Simulation summary

Task: estimate the DFT (r2SCAN) result for ScZnIn2 in Cmcm, No. 63.
Answer: wavelength (dip in reflectance) 420 nm and reflectance (dip in reflectance) 53 %

Q: What does r²SCAN+rVV10 give for CaCo in R-3m, No. 166?
A: The wavelength (dip in reflectance) is 390 nm and the reflectance (dip in reflectance) is 40 %.

Q: What does DFT (r2SCAN) give for Ca2Pd4SbAs3 in P-4m2?
A: The wavelength (dip in reflectance) is 450 nm and the reflectance (dip in reflectance) is 25 %.

Q: What does DFT (r2SCAN) give for ScPd2ZnGa2 in P-3m1, No. 164?
A: The wavelength (dip in reflectance) is 410 nm and the reflectance (dip in reflectance) is 40 %.

Task: estimate the DFT (r2SCAN) result for TiNiAuAl in F-43m, No. 216.
Answer: wavelength (dip in reflectance) 690 nm and reflectance (dip in reflectance) 41 %

Task: estimate the DFT (r2SCAN) result for Sc4Pt2ZnGa in R-3m, No. 166.
Answer: wavelength (dip in reflectance) 580 nm and reflectance (dip in reflectance) 30 %

Q: What does DFT (r2SCAN) give for Ni5ZnAl6 in Cmmm, No. 65?
A: The wavelength (dip in reflectance) is 740 nm and the reflectance (dip in reflectance) is 39 %.

Task: estimate the DFT (r2SCAN) result for YCuIn in P63/mmc.
Answer: wavelength (dip in reflectance) 460 nm and reflectance (dip in reflectance) 29 %